Computed values

Formula  Symmetry  Functional  Result
monoclinic Li2Ni3GaO8  C2/m  r2SCAN+U  electron mass (at 13° from the normal to the bc plane) 0.88 m_e; electron mass (along b) 0.99 m_e; electron mass (at 13° from c) 1.0 m_e
monoclinic MgCdS2  C2/m  r2SCAN meta-GGA  electron mass (along b) 0.26 m_e; electron mass (along c) 0.33 m_e; electron mass (normal to the bc plane) 0.63 m_e